Calculated properties

MnRb2Se2S (P-1); r2SCAN+rVV10; maximum sphere-projected spin moment: 2.74 μB
ZnAlF5·2H2O (Imma); r2SCAN meta-GGA; number of 3d electrons per zinc atom in filled states: 10; barycentre of the filled part of the Zn 3d band referenced to the valence band edge E_v: -2.70 eV; number of 3p electrons per aluminum atom in filled states: 0.5; barycentre of the filled part of the Al 3p band referenced to the valence band edge E_v: -4.17 eV; number of 2p electrons per oxygen atom in filled states: 5.1; barycentre of the filled part of the O 2p band referenced to the valence band edge E_v: -3.12 eV
AlCuMg (P-62m); HSE06 hybrid DFT; elastic modulus C33: 127.4 GPa; elastic modulus C44: 33.92 GPa; Poisson's ratio (Voigt–Reuss–Hill average): 0.319; isotropic aggregate V_P: 5.492 km/s; polycrystalline transverse sound velocity: 2.833 km/s; Debye temperature Θ_D from the average sound velocity: 370.7 K
AuMgAgSiTe4 (I-4), temperature: 600, bands: hse06, carriers: electrons, doping: 19; phonons at Γ and the response to a field (r2SCAN+rVV10); static permittivity entered in the AMSET transport calculation: 12.3; effective polar phonon energy: 11 meV
Mn2La2Ge2C (C2/m); r2SCAN meta-GGA; magnetization M: 0.00 μB/atom
BaCa2MgSe4 (Cmcm); SevenNet-l3i5 (machine-learned potential); enthalpy of formation: -1.79 eV atom⁻¹
Ag3Ga (P-6m2), on the lattice of AuAg3; HSE06 hybrid DFT; calculated E_gap: 0.00 eV
HfNBr (Pmmn), at 600 K; r2SCAN+rVV10; percentage ratio of third-order to harmonic forces under classical thermal sampling: 18; percentage contribution of four-phonon processes to the scattering of heat-carrying phonons: 23; coherence contribution to lattice thermal conductivity in percent: 3